Simulation summary

Compound & Symmetry & Functional & Remark & Result \\
\hline
tetragonal NiO$_6$Sr$_2$W & #87 & PBEsol & other calculations of this phase find no net moment & total spin moment 2.0 μB/formula unit \\
Na4Cr3O6 & R-3m & r2SCAN & - & total spin moment 0.00 μB per formula unit \\
ZrMnAu2 & P4/mmm & r2SCAN & - & net moment 3.6 μB/formula unit \\
Ga2Sn2O5 & Ccc2 & r2SCAN+rVV10 & - & total spin moment 0.00 μB per formula unit \\
hexagonal B$_2$K$_3$O$_{12}$Ta$_3$ & #189 & r2SCANh & - & total magnetic moment 0.00 μB per formula unit \\
orthorhombic FeMnNiPd & #25 & WC & another spin order may be lower & magnetic moment 7.21 μB/formula unit \\
triclinic Ba$_2$Cl$_3$Te & #2 & r2SCAN+rVV10 & - & magnetic moment 0.00 μB per formula unit \\
hexagonal CSi$_3$Ti$_5$ & #193 & r2SCAN & - & total magnetic moment per formula unit 0.00 μB \\
orthorhombic K$_2$O$_3$Pb & #36 & HSE06+D3 & - & M$_{tot}$ per f.u. 0.00 μ_B \\
monoclinic O$_9$Rb$_2$Ti$_4$ & #12 & r2SCAN+rVV10 & - & magnetic moment 0.00 μB/formula unit \\
orthorhombic NdFe10Si2 & Immm, No. 71 & r2SCAN & 4f moments left out & magnetic moment per formula unit 24.49 μB \\
Sc2TiSi & I-4 & r2SCAN & - & magnetic moment per formula unit 0.00 μB \\